First-principles data

Crystal & Symmetry & Functional & Remark & Result \\
\hline
Ba₂O₆TeZn & Fm3̄m & DFT (r2SCAN) & - & volume of the unit cell (40 atoms) 540.7 Å³ \\
RhTi₄Zn & P4/nmm & DFT (r2SCAN) & - & unit cell volume (12 atoms) 188.2 Å³; volume per atom 15.68 Å³ \\
AuBiCs₂ & Cmcm & hybrid DFT (HSE06) & - & unit cell volume (Z = 4) 726.1 Å³ \\
AgCuO & Cmme & DFT-PBEsol & - & unit cell volume 175.7 Å³; number of formula units Z 4 \\
AgAsSiTe & Pca2₁ & DFT (r2SCAN) & - & conventional cell volume (16 atoms) 410.4 Å³; volume per atom 25.65 Å³ \\
antifluorite Na₂S & - & PET-MAD (a learned potential that was trained on r²SCAN), at its own relaxed structure and not DFT's & - & unit-cell volume (Z = 4) 276.0 Å³ \\
CoGeMnTi & F4̄3m & SevenNet-0 (machine-learned potential) & - & cell volume (Z = 4) 201.6 Å³ \\
MnPd₃Pt₂ & C2 & PET-OMat-S (machine-learned potential) & not the ground state & unit cell volume 181.8 Å³; number of atoms in the cell 12 \\